{"formula": "Pd4Y3Ge4", "sg": "Immm, orthorhombic", "xc": "r2SCAN", "average net Bader charge per Y atom [e]": 1.78, "average net Bader charge per Pd atom [e]": -0.87, "average net Bader charge per Ge atom [e]": -0.47}
{"formula": "Al3LuC3", "sg": "P6_3/mmc, hexagonal", "case": "hole transport", "xc": "r2SCAN with spin–orbit coupling", "remark": "The undoped crystal's own electrons and holes change the coefficient by 10 μV/K or more up to 10¹⁹ per cm³ at 600 K and up to 10²⁰ at 900 K, and the second set's often at heavier doping and lower temperature too. Those values, of which some even have their sign reversed, hang on the gap, and on giving electrons and holes the same relaxation time. r2SCAN usually makes a gap too narrow. HSE06 gives these bands a gap of 0.70 eV", "Seebeck coefficient at 600 K and a carrier concentration of 1e+19 cm⁻³ [μV K⁻¹]": 233, "Seebeck coefficient at 600 K and a carrier concentration of 1e+20 cm⁻³ [μV K⁻¹]": 133, "Seebeck coefficient at 600 K and a carrier concentration of 1e+21 cm⁻³ [μV K⁻¹]": 62}
{"formula": "BiSnSbO6", "sg": "P312", "case": "O vacancy, in the growth that favours it most", "xc": "r2SCAN with HSE06 band edges", "remark": "further charges may be stable", "midgap formation energy [eV]": 1.51}
{"formula": "Cr3Ta3N", "sg": "Fd-3m, cubic", "xc": "r2SCAN", "mean Ta on-site force constant [N/m]": 254, "mean Cr on-site force constant [N/m]": 188, "mean N on-site force constant [N/m]": 264}
{"formula": "Ga3Pt4Y2Si", "sg": "P-4m2, tetragonal", "xc": "r2SCAN", "interband contribution to ε_2 at 0.5 eV": 80, "interband contribution to ε_2 at 0.75 eV": 60, "interband contribution to ε_2 at 1 eV": 45, "interband contribution to ε_2 at 1.25 eV": 35, "interband contribution to ε_2 at 1.5 eV": 23, "interband contribution to ε_2 at 2 eV": 14}
{"formula": "Ac2SeS2", "sg": "P-3m1, trigonal", "xc": "r2SCAN+rVV10", "E_hull [meV per atom]": 23, "crystal binding energy relative to isolated atoms [eV/atom]": 5.79, "calculated density [g/cm^3]": 6.49, "formation energy with SOC [eV/atom]": -2.480}
{"formula": "Sr3P4", "sg": "Fdd2", "case": "O on P's site, site 16b at 0.09 0.17 0.99, in the growth that favours it most", "xc": "r2SCAN+rVV10 with HSE06 band edges", "remark": "further charges may be stable", "defect formation energy at the valence band maximum (q = +1) [eV]": 1.20, "defect formation energy at the valence band maximum (q = -1) [eV]": 2.61}
{"formula": "CuThAsO", "sg": "P4/nmm, tetragonal", "xc": "r2SCAN", "small-sphere absorption in water over the 400–700 nm range [μm²/μm³]": 8.2, "small-sphere absorption in water over the 700–1350 nm range [μm²/μm³]": 1.2}